Ga2AgZr2 (space group P4/mbm) by r2SCAN meta-GGA => per-atom electron population of the occupied Ga(4p) states 2.5, occupied Ga 4p band center relative to the Fermi level -2.83 eV
AuCa2 (space group C2/m) by r2SCAN meta-GGA => per-atom electron population of the occupied Au(5d) states 9.8, occupied Au 5d band center relative to the Fermi level -4.88 eV